Cl4 Cs1 K3 in Cmmm, biaxially strained by +1.5% in the (010) plane | r2SCAN (remark: without LO-TO splitting) | highest-frequency Γ mode without LO–TO splitting 160 1/cm
Ga2 La1 Ni4 Sr2 in C2/m | r2SCAN | Im ε_inter at ħω = 3 eV 9.0 | Im ε_inter at ħω = 5 eV 5.0
CsNdNb2O7 in P4/mmm | r2SCAN shifted to the HSE06 gap | long-wavelength index of refraction 2.03 | high-frequency relative permittivity 4.13 | real part of the complex refractive index at 589 nm 2.08 | optical anisotropy Δn in the long-wavelength limit 0.049 | birefringence at a wavelength of 589 nm 0.044 | reciprocal dispersive power 30
Al6C3N2 in R-3m, at 600 K | r2SCAN | lattice thermal conductivity 17 W/(m K) | isotope-pure lattice thermal conductivity (LTC) 17 W/(m K) | phonon thermal conductivity κph in grains of size 100 nm 12 W/(m K) | lattice thermal diffusivity 5.1 mm²/s | heat capacity at constant volume (Cv) 3.26 MJ/(m³ K) | anharmonic phonon linewidth as a percentage of phonon frequency (weighted by heat capacity) 1.8
Bi2 Pt3 S2 in I2_13 | r2SCAN + spin-orbit coupling (remark: The undoped crystal's own electrons and holes change the coefficient by 10 μV/K or more up to 10²¹ per cm³ at 300 K, up to 10²¹ at 600 K and up to 10²¹ at 900 K, and the second set's often at heavier doping and lower temperature too. Those values, of which some even have their sign reversed, hang on the overlap, and on giving electrons and holes the same relaxation time. r2SCAN can close a real gap) | thermopower S (undoped, T = 300 K) -11 μV K⁻¹ | thermopower S (undoped, T = 600 K) -14 μV K⁻¹ | thermopower S (undoped, T = 900 K) -13 μV K⁻¹
YbRh2SiP in I4mm | r2SCAN | atomic volume 15.7 Å3/atom
F5 Ni3 O1 in P1 | r2SCAN+U shifted to the HSE06 gap | refractive index at 589 nm at 27° to the c axis 1.71 | real part of the refractive index at 589 nm with the electric field 46° off the b axis 1.71 | index of refraction at 53° to the a-axis for a wavelength of 589 nm 1.76
Al1 Pt1 Zr4 in I422 | r2SCAN | average atomic basin volume of zirconium from Bader analysis 19.2 Å³ | average atomic basin volume of platinum from Bader analysis 28.1 Å³ | average atomic basin volume of aluminum from Bader analysis 18.1 Å³